Computed values

r2SCAN meta-GGA predicts that BeInF3 (Pnma, no. 62) has a unit cell volume of 290.8 Å³, a number of atoms in the cell of 20 and a volume per atom of 14.54 Å³. r2SCAN meta-GGA predicts that Sc6Ir2B (P42/mmc) has a unit cell volume of 675.7 Å³ and a number of formula units Z of 4. DFT (PBE) gives zirconium dioxide (Pca21, no. 29) a unit cell volume of 139.3 Å³ and a number of formula units Z of 4. r2SCAN meta-GGA gives BaZn(CO3)F2 (P63/m, no. 176) a unit cell volume (Z = 2) of 200.2 Å³. SevenNet-0 (machine-learned potential) predicts that Ti3SnO (Pm-3m, no. 221) has a unit cell volume of 73.78 Å³ and a number of formula units Z of 1. DFT (PBE) gives TaSbSe5 (I4mm, no. 107) a unit cell volume of 657.4 Å³ and a number of atoms in the cell of 14. DFT (PBEsol) gives 3R-copper indium oxide a unit cell volume (hexagonal axes, Z = 3) of 163.8 Å³ and a volume per atom of 13.65 Å³. DFT-LDA predicts that Co4Ni2AlIn5 (I4/mmm) has a unit cell volume of 329.4 Å³, a number of formula units Z of 2 and a volume per atom of 13.73 Å³.